Task: estimate the r2SCAN result for SrNiZn (space group C2/m).
Answer: mean Bader charge on strontium atoms 1.27 e, mean Bader charge on nickel atoms -0.85 e and mean Bader charge on zinc atoms -0.42 e